With MACE-MPA-0 (machine-learned potential), we obtain for Ti<sub>4</sub>Cu<sub>5</sub>Ag<sub>7</sub> (P-43m) a cell volume of 252.9 Å³ and a number of formula units Z of 1.
Calculations on Ta<sub>3</sub>In (Pm-3n) with DFT (r2SCAN) yield a cell volume (8 atoms) of 148.8 Å³.
Calculations on Hf<sub>4</sub>CuGeN<sub>2</sub> (P-6m2) with MACE-MPA-0 (machine-learned potential) yield a cell volume of 121.6 Å³, a number of atoms in the cell of 8 and a volume per atom of 15.20 Å³.
With DFT-PBEsol, we obtain for Pd2AuAgSn4 (P-3m1) a cell volume (8 atoms) of 167.7 Å³.
With DFT (r2SCAN), we obtain for EuSbO2Br (Cmcm) a cell volume (Z = 4) of 393.4 Å³.
Calculations on In<sub>4</sub>Se (I4/m) with r2SCAN+rVV10 yield a cell volume of 254.3 Å³ and a number of formula units Z of 2.
With DFT (r2SCAN), we obtain for Y6AlSi2 (Immm) a cell volume (36 atoms) of 939.2 Å³ and a volume per atom of 26.09 Å³.
Calculations on CdZnSb<sub>2</sub> (P2<sub>1</sub>2<sub>1</sub>2<sub>1</sub>) with DFT (r2SCAN) yield a cell volume (16 atoms) of 430.7 Å³.